Simulation summary

Compound; Symmetry; Case; Functional; Result
MgPdAgGa; F4̄3m, no. 216; -; DFT-r2SCAN; "shortest Mg–Ag distance 2.74 angstrom; shortest Mg–Pd distance 2.74 angstrom; shortest Pd–Ga distance 2.74 angstrom"
I-42m Cu2HgGeS4(001) on R-3m Ba3V2O8(01-12); -; -; r2SCAN+rVV10 with HSE06 band edges; "Ev(Cu₂HgGeS₄) - Ev(Ba₃V₂O₈) 2.64 eV; Ec(Cu₂HgGeS₄) - Ec(Ba₃V₂O₈) -1.62 eV"
CsSrUCl₆; P3̄1c, no. 163; -; r2SCAN+U; "magnitude of the U spin magnetic moment with spin-orbit coupling 2.62 Bohr magnetons; net μ_spin (SOC) 2.90 μB per formula unit"
Cu₂GeTe₃; Imm2, no. 44; +0.5% uniaxial deformation along [001]; DFT (LDA); near-Fermi-level density of states (DOS, window half-width ≈ 0.2 eV) 0.183 states/eV per atom
Tl₂HfSi₂O₇; P2₁/m, no. 11; -; DFT-r2SCAN; electron effective mass m* 0.93 m₀
NaLaSn₂Se₄; P2/m, no. 10; -; r2SCAN+rVV10; "shortest La–Se distance 2.97 angstrom; shortest Na–Se distance 2.99 angstrom; shortest Sn–Se distance 3.01 angstrom"
BaCaZnP₂; Cmc2₁, no. 36; O-on-P substitution, 4a position with (x, y, z) = (0, 0.45, 0.51); r2SCAN+rVV10 with HSE06 band edges; "ε(+1/0) − Ev 1.18 eV; Ec − ε(+1/0) 0.02 eV"
RhAs₂O₆; P4₂/mnm, no. 136; -; DFT-r2SCAN; bulk modulus K 219 GPa